- Sr2Rh4GaSb3 in No. 115, (101) face, terminated by a half layer of Sr, with RhSb beneath and, on the other side, terminated by a half layer of Sr, with RhGa beneath: r2SCAN meta-GGA mean surface energy 0.99 J/m², mean tensile surface stress averaged over directions 1.3 N/m
- Cr3B2 in P4/mbm, (100) surface, ending in Cr over B and, on the other side, ending in B over Cr: r2SCAN meta-GGA mean surface energy 3.35 J/m², mean tensile surface stress averaged over directions 2.3 N/m
- ThRu4P12 in Im-3, (110) surface, ending in half a plane of P over P and, on the other side, ending in half a plane of P over Ru2P2: r2SCAN meta-GGA mean surface energy 1.77 J/m², mean tensile surface stress averaged over directions 0.2 N/m
- TiRh3 in No. 221, (100) face, terminated by 2 Rh, with TiRh beneath and, on the other side, TiRh-terminated, with 2 Rh beneath: r2SCAN meta-GGA mean surface energy 2.59 J/m², mean tensile surface stress averaged over directions 2.3 N/m